NiRuSb6 [C2/m], 121Sb Mössbauer spectrum | r²SCAN | site-averaged isomer shift δIS (rel. to InSb): -0.70 mm/s
Dy2SrO4 [Pnma, orthorhombic] | HSE06 | high-frequency relative permittivity: 3.72 | refr. index: 1.93 | n_max − n_min: 0.047 | electronic zero-frequency reflectivity R(0): 0.101 | electronic polarisability: 11.6 Å³ per formula unit
Cu6Sn5 (001) contact to Ca2Ta2O7 (110) | r2SCAN+rVV10 with HSE06 band edges (remark: this method failed a lab check: a barrier's change between two metals on one substrate) | φBn: 1.23 eV | φBp: 2.48 eV
Ba2Mg4GaSn3 [P-4m2] | r²SCAN | DOS at EF with SOC: 0.41 per eV per atom